First-principles data

[DFT-PBE] Mn₂AlP₂ [Cmmm, #65]: cell volume (10 atoms) = 157.4 Å³
[DFT-r2SCAN] Al4N2PAs [I-42m]: cell volume (16 atoms) = 243.3 Å³, volume per atom = 15.20 Å³
[vdW-DF2] SnFCl [P4/nmm]: cell volume (6 atoms) = 130.6 Å³, volume per atom = 21.77 Å³
[vdW-DF-cx] NaCrSi2O6 [C2/c]: cell volume (40 atoms) = 421.6 Å³
[SevenNet-0 (machine-learned potential)] W₃N₈ [Cmmm, #65] (remark: doubtful: it relaxed to a cell whose proportions differ from the given one's by over 8%): cell volume = 285.3 Å³, number of atoms in the cell = 22
[DFT-r2SCAN] Nb₃CN₂ [Amm2, #38]: cell volume (Z = 2) = 140.7 Å³
[r2SCAN+D3(BJ)-ATM] TiSnO₄ [I4₁md, #109]: cell volume (Z = 4) = 269.1 Å³
[PET-OMat-S (machine-learned potential)] tetragonal BaTiO₃: cell volume = 67.65 Å³, number of formula units Z = 1, volume per atom = 13.53 Å³
[DFT-r2SCAN] Zr₂VCo [Pnma, #62]: cell volume (Z = 4) = 283.7 Å³
[mBEEF] HfCo₃B [Pm3̄m, #221]: cell volume = 54.58 Å³, number of atoms in the cell = 5
[DFT-r2SCAN] La4Ti5Si4O22 [C2/m]: cell volume (70 atoms) = 847.7 Å³
[DFT-HSE06] LuTiTaO₆ [P2₁/c, #14]: cell volume (36 atoms) = 415.1 Å³